orthorhombic C1 Fe2 P1 Sc1 (#63) by HSE06 hybrid DFT -> calculated bandgap 0.00 eV
YNiHgGe2 (I-4m2), +1.5% biaxial strain in the (001) plane by HSE06 hybrid DFT -> lowest zone-centre optic mode frequency (negative when imaginary) 16.20 1/cm
rhombohedral Ba3 O8 Ta2 (#166), (01-15) facet, O-terminated, with 2 O beneath by r2SCAN meta-GGA -> calculated band gap at the surface 4.64 eV
monoclinic Ba5 Br6 O4 Si1 (#15) by r²SCAN+rVV10 -> elastic constant C46 -2.7 GPa
monoclinic Ga2 Te5 (#12), neutral tellurium on the gallium site, supercell size: 35 atoms, chemical potential limit: Te-rich by HSE06+D3(BJ) (remark: doubtful: it includes the strain energy of another functional's geometry) -> formation energy 1.31 eV
PbSnTe2 (Pmma) by DFT (PBEsol) -> N(E) within ~0.4 eV of EF 0.199 states/eV per atom
orthorhombic Ni3 Pt4 (#71), double counting: fixed, bands: r2scan, kelvin: 600 by r²SCAN+DMFT at 600 K with a fixed double counting, paramagnetic -> paramagnetic DMFT band gap 0.0 eV, largest dynamically screened local magnetic moment along a single axis in the paramagnetic phase (DMFT) 0.35 μ_B, largest single-axis instantaneous local moment from dynamical mean-field theory 1.05 μ_B
PbMgCdCl6 (P-31c) by r²SCAN+rVV10 -> energy above hull (E_hull) 27 meV per atom, E_coh per atom 3.25 eV per atom, mass density 3.98 g/cm³, formation energy per atom including spin-orbit coupling -1.643 eV per atom
hexagonal Cu1 In1 La1 (#189) by r2SCAN meta-GGA -> r.m.s. amplitude of thermal vibration of La along the c-axis at T = 298 K 0.100 Å, root-mean-square displacement of lanthanum perpendicular to the c axis at 298 K 0.097 Å, r.m.s. amplitude of thermal vibration of Cu along the c-axis at T = 298 K 0.113 Å, root-mean-square displacement of copper perpendicular to the c axis at 298 K 0.114 Å, r.m.s. amplitude of thermal vibration of In along the c-axis at T = 298 K 0.098 Å, root-mean-square displacement of indium perpendicular to the c axis at 298 K 0.095 Å
cubic Ba1 Bi1 Hg2 (#225) by r2SCAN meta-GGA -> E_f -0.56 eV per atom
trigonal ordered Mg0.5Cd0.5S0.5Se0.5 (#156), biaxial ε∥ = +2%, (0001) plane by evGW0@r²SCAN -> calculated Eg (direct) 2.642 eV
monoclinic Cl2 H6 Mg1 N2 (#12), praseodymium substitutional on magnesium by r²SCAN+rVV10 with HSE06 band edges (remark: The perfect crystal gains by a distortion that a defect or a carrier set off in another calculation, so it is probably unstable at 0 K, and these numbers are for the undistorted form) -> number of unpaired electrons outside 4f shells in charge state +1 0.00, number of unpaired electrons outside 4f shells in charge state 0 1